DFT results

PET-OMat-S (machine-learned potential) gives Cu₂InAlSe₄ in Ama2, No. 40 a unit cell volume (32 atoms) of 759.2 Å³.
r²SCAN+rVV10 gives La₃GaSe₂ in Immm, No. 71 a cell volume V of 350.0 Å³ and a number of atoms in the cell of 12.
LDA predicts that MgZn₅S₄Te₂ in R3, No. 146 has a volume of the unit cell (hexagonal axes) of 780.4 Å³ and a number of formula units Z of 3.
GGA-PBE predicts that La4Zr3O12 in R-3 has a unit cell volume (hexagonal axes, 57 atoms) of 800.9 Å³ and a volume per atom of 14.05 Å³.
LDA predicts that Ru₅Ni in P6̄m2, No. 187 has a cell volume V of 76.31 Å³, a number of atoms in the cell of 6 and a volume per atom of 12.72 Å³.
r²SCAN gives Mn₂FeSn₃ in Cmmm, No. 65 a unit-cell volume (Z = 2) of 232.1 Å³.
MACE-MPA-0 (machine-learned potential) gives Sr2TiMoO6 in P4/mmm a volume of the unit cell (Z = 1) of 129.1 Å³ and a volume per atom of 12.91 Å³.
r²SCAN gives Ra2Mn2OSe2F2 in I4/mmm a cell volume V (18 atoms) of 377.6 Å³.
r²SCAN+rVV10 gives Ca4MgSe5 in R-3m a unit cell volume (hexagonal axes) of 738.9 Å³, a number of atoms in the cell of 30 and a volume per atom of 24.63 Å³.
GGA-PBEsol gives TiTaC2 in P63mc a conventional cell volume of 96.12 Å³, a number of atoms in the cell of 8 and a volume per atom of 12.02 Å³.
PBE0 gives InVO₄ in Cmcm, No. 63 a volume of the unit cell of 326.6 Å³ and a number of atoms in the cell of 24.
r²SCAN+D4 gives LaCuSe₂ in P2₁/c, No. 14 a unit cell volume (16 atoms) of 368.8 Å³.